DFT results

## chalcopyrite CuInSe2 in I-42d
SevenNet-l3i5 (machine-learned potential) results
volume of the conventional unit cell: 406.3 Å³
number of atoms in the cell: 16
volume per atom: 25.39 Å³